Task: estimate the PET-OMat-S (machine-learned potential) result for a neutral H interstitial in HfPdSn [P63mc] (36-atom cell, from the pure elements).
Answer: defect formation energy 0.70 eV

Task: estimate the optB88-vdW result for a neutral S interstitial in Pb6S2Se3Te [P-3m1] (36-atom cell, from the pure elements).
Answer: defect formation energy 1.09 eV

Task: estimate the r2SCAN+rVV10 result for a neutral vacancy on the Zr sublattice (site 2 of 2) in monoclinic HfZr4C5 [C2/m] (30-atom cell, from the pure elements).
Answer: defect formation energy 10.04 eV

Task: estimate the PET-OMat-S (machine-learned potential) result for a neutral C-on-Mo antisite (site 1 of 2) in TiMoSiC3 [P3m1] (48-atom cell, from the pure elements).
Answer: defect formation energy 1.89 eV